Computed values

crystal & space group & theory & magnetic moment per atom [μB/atom] \\
\hline
UMgRb$_{2}$Te$_{4}$ & P2/m, no. 10 & r2SCAN+rVV10 & 0.25 \\
Ti$_{2}$MnO$_{5}$ & Cmcm, no. 63 & r2SCAN+U & 0.00 \\